formula	space group	theory	result
SnIn	Pmmn	SG4	volume of the unit cell 102.5 Å³; number of formula units Z 2
Ag6ScLa5	Immm	r2SCAN meta-GGA	conventional cell volume (Z = 2) 630.0 Å³
LaMnSi2	Cmcm	SevenNet-0 (machine-learned potential)	volume of the conventional unit cell (16 atoms) 297.4 Å³
Al7CdCa2	P4mm	r²SCAN+SOC	volume of the unit cell (10 atoms) 212.5 Å³